Computed values

crystal; symmetry; case; method; remark; result
Pt₂SnSi₂; P6₃/mmc; -; r2SCAN meta-GGA; -; "superconducting energy gap 0.043 meV; London magnetic penetration depth 38 nm; SC coherence length (ξ) 3400 nm; γ (with electron-phonon mass enhancement) 4.4 mJ/(K² mol of formula units); spin-summed density of states at the Fermi energy 0.26 per eV per atom; unscreened plasma energy ħω_pl 6.1 eV"
MgS; R3m; -; HSE06 hybrid DFT; -; "theoretical direct band gap 4.53 eV; theoretical E_g (with SOC) 4.52 eV"
La₄Pt₃Si; Pmm2; -; r2SCAN meta-GGA; -; "intensity reflection coefficient at 450 nm 43 %; intensity reflection coefficient at 550 nm 46 %; intensity reflection coefficient at 633 nm 49 %; intensity reflection coefficient at 650 nm 51 %"
BaMgH₂O₂At₂; Cm; -; DFT (PBEsol); -; "lowest optical phonon frequency at Γ (imaginary shown as negative) 31.77 cm⁻¹; relative permittivity ε_r (electronic contribution, averaged over directions) 4.065; directionally averaged long-wavelength refractive index 2.016"
LaZnSn; P6₃/mmc; -; r2SCAN meta-GGA; -; "wavelength of the reflectance dip 500 nm; reflectivity at the dip wavelength 39 %"
MgAuZn; P6₃/mmc; -; r2SCAN meta-GGA; -; "intensity reflection coefficient at 450 nm 64 %; intensity reflection coefficient at 550 nm 74 %; intensity reflection coefficient at 633 nm 82 %; intensity reflection coefficient at 650 nm 83 %"
Ir3Fe; Cmcm; -1% biaxial strain in the (001) plane; N12; -; "density of states within about 0.4 eV of the Fermi energy 1.163 states/eV per atom; highest spin magnetic moment among all atomic sites 2.091 μ_B"
ZnSi₂PN₅; P2₁; (101) facet; r2SCAN meta-GGA; perhaps lowered by a distortion; surface formation energy 1.52 J/m^2
LiAcAsH; P4/nmm; -; r2SCAN shifted to the HSE06 gap; -; "theoretical optical absorption onset relative to E_g 0.35 eV; photon energy hν at the 10 per micron onset of direct absorption 2.14 eV; linear absorption coefficient (direct transitions, 589 nm) 6.1 per μm; theoretical maximum power conversion efficiency of a 0.5 μm thick solar cell from direct absorption 21.1 %"
HfZrO₄; Pc; nearest-neighbor Mg(Hf)–Mg(Hf) pair, chemically ordered alloy; PBE0; "Mg_Hf–Mg_Hf(-4) can rearrange into a lower defect; Mg_Hf–Mg_Hf(-4) may not be converged"; binding energy E_b for Mg(Hf) (q = -2) + Mg(Hf) (q = -2) -> (Mg(Hf)–Mg(Hf)) (q = -4) (isolated defects minus complex) -0.57 eV
Sr2AuZn3Sn4; P-4m2; -; r2SCAN meta-GGA; -; "wavelength of the reflectance dip 720 nm; reflectivity at the dip wavelength 50 %"
In(101) grown on As₂S₃(010); -; -; r2SCAN+rVV10; this method failed a lab check: work of separation; separation work 0.38 J/m^2
La₂Ni₂O₅; P4₂/m; -; r2SCAN+U shifted to the HSE06 gap; -; "RI (long-wavelength limit) 2.23; clamped-ion dielectric permittivity ε(∞) 4.96; n at 589 nm 2.32; Δn(λ → ∞) 0.123; Δn at 589 nm 0.168; Abbe number (ν_d) 17"
SrMgF4; Cmcm; -; HSE06+BSE; -; "binding energy of the lowest zero-momentum exciton 1.878 eV; lowest optically allowed excitonic transition energy 6.755 eV; real part of the complex refractive index at 589 nm with excitonic effects 1.446"
BrF₅; Cmc2₁; at a pressure of 4.5 GPa; r2SCAN+D3(BJ); without LO-TO splitting; highest-frequency Γ mode without LO–TO splitting 698 cm⁻¹
MnTa2O6; Pbcn; -; r2SCAN+U; -; "Mn-site V_zz 1.35 ×10²¹ V/m²; asymmetry parameter η of the Mn EFG tensor 0.83; magnitude of the Mn quadrupole coupling constant 10.8 MHz; highest Mn NQR frequency 2.93 MHz; Ta-site V_zz 14.1 ×10²¹ V/m²; asymmetry parameter η of the Ta EFG tensor 0.44"